DFT results

r2SCAN meta-GGA run on SrCa2F7 (C2/m) finished: elastic stiffness constant C46 = 6.3 GPa
r2SCAN meta-GGA run on WMo2MnB4 (Amm2) finished: elastic stiffness constant C11 = 519 GPa, elastic stiffness constant C12 = 168 GPa, elastic stiffness constant C13 = 192 GPa, elastic stiffness constant C22 = 489 GPa, elastic stiffness constant C23 = 196 GPa, elastic stiffness constant C33 = 512 GPa
r2SCAN meta-GGA run on C5 Co3 Sr4 (#2) finished: elastic stiffness constant C44 = 62.1 GPa, elastic stiffness constant C55 = 34.7 GPa, elastic stiffness constant C66 = 16.4 GPa, elastic stiffness constant C14 = -0.9 GPa, elastic stiffness constant C15 = -1.3 GPa, elastic stiffness constant C16 = 0.1 GPa
r²SCAN+U+rVV10 run on Bi2NiF8 (C2/m) finished: elastic stiffness constant C44 = 41.4 GPa, elastic stiffness constant C55 = 34.2 GPa, elastic stiffness constant C66 = 43.3 GPa, elastic stiffness constant C15 = 41.4 GPa, elastic stiffness constant C25 = 11.4 GPa, elastic stiffness constant C35 = 21.6 GPa
r2SCAN meta-GGA run on Ga1 Ho1 Ni1 (#62) finished: elastic stiffness constant C44 = 44.2 GPa, elastic stiffness constant C55 = 13.0 GPa, elastic stiffness constant C66 = 29.8 GPa
r²SCAN+U run on Ba1 Mn1 O8 S2 (#150) finished: elastic stiffness constant C11 = 58.0 GPa, elastic stiffness constant C12 = -1.6 GPa, elastic stiffness constant C13 = 30.7 GPa, elastic stiffness constant C33 = 84.6 GPa, elastic stiffness constant C44 = 31.3 GPa, elastic stiffness constant C14 = 6.3 GPa
r2SCAN meta-GGA run on LaRuAl4 (Pmma) finished: elastic stiffness constant C44 = 68.4 GPa, elastic stiffness constant C55 = 52.2 GPa, elastic stiffness constant C66 = 82.8 GPa
r2SCAN meta-GGA run on Ni1 P2 Ru3 (#26) (remark: elastically unstable) finished: elastic stiffness constant C44 = -98.4 GPa, elastic stiffness constant C55 = 88.9 GPa, elastic stiffness constant C66 = 42.4 GPa
r2SCAN meta-GGA run on Au2 Pt3 Sr1 (#191) finished: elastic stiffness constant C11 = 219 GPa, elastic stiffness constant C12 = 102 GPa, elastic stiffness constant C13 = 101 GPa, elastic stiffness constant C33 = 288 GPa, elastic stiffness constant C44 = 49.0 GPa
r²SCAN+rVV10 run on C2H6Ag2N12 (C2/c) finished: elastic stiffness constant C11 = 72.0 GPa, elastic stiffness constant C12 = 16.8 GPa, elastic stiffness constant C13 = 24.9 GPa, elastic stiffness constant C22 = 26.5 GPa, elastic stiffness constant C23 = 17.3 GPa, elastic stiffness constant C33 = 49.6 GPa
r2SCAN meta-GGA run on In1 Mg7 Sn2 (#139) finished: elastic stiffness constant C11 = 82.5 GPa, elastic stiffness constant C12 = 20.0 GPa, elastic stiffness constant C13 = 32.8 GPa, elastic stiffness constant C33 = 66.9 GPa, elastic stiffness constant C44 = 26.8 GPa, elastic stiffness constant C66 = 12.7 GPa
r²SCAN+rVV10 run on Na2C6O4Br2·4H2O (#2) finished: elastic stiffness constant C44 = 12.5 GPa, elastic stiffness constant C55 = 13.9 GPa, elastic stiffness constant C66 = 5.5 GPa, elastic stiffness constant C14 = 0.1 GPa, elastic stiffness constant C15 = -3.0 GPa, elastic stiffness constant C16 = -1.9 GPa
r2SCAN meta-GGA run on As2 Ca1 O8 Zn2 (#2) finished: elastic stiffness constant C24 = 0.9 GPa, elastic stiffness constant C25 = -4.0 GPa, elastic stiffness constant C26 = -10.5 GPa, elastic stiffness constant C34 = 2.6 GPa, elastic stiffness constant C35 = 1.8 GPa, elastic stiffness constant C36 = -12.3 GPa
r2SCAN meta-GGA run on Ba1 Ga1 Mg2 Si1 (#107) finished: elastic stiffness constant C11 = 90.5 GPa, elastic stiffness constant C12 = 27.3 GPa, elastic stiffness constant C13 = 27.6 GPa, elastic stiffness constant C33 = 81.0 GPa, elastic stiffness constant C44 = 49.7 GPa, elastic stiffness constant C66 = 37.6 GPa
r2SCAN meta-GGA run on Au2 Rh1 Zn6 (#12) finished: elastic stiffness constant C11 = 201 GPa, elastic stiffness constant C12 = 105 GPa, elastic stiffness constant C13 = 88.3 GPa, elastic stiffness constant C22 = 172 GPa, elastic stiffness constant C23 = 149 GPa, elastic stiffness constant C33 = 172 GPa
r2SCAN meta-GGA run on Te1 Zr3 (#82) finished: elastic stiffness constant C16 = -3.1 GPa